Computed values

| Formula | Symmetry | Method | μ_Nd (excl. 4f moments) [μ_B] | μ_Si (excl. 4f moments) [μ_B] |
|---|---|---|---|---|
| NdCo₉Si₂ | I4₁/amd | r2SCAN | -0.18 | -0.08 |